{"formula": "NiPt2Cu", "sg": "P4/mmm", "xc": "r²SCAN", "logarithmic volume derivative of the magnetic moment": 0.90, "bulk modulus B [GPa]": 223}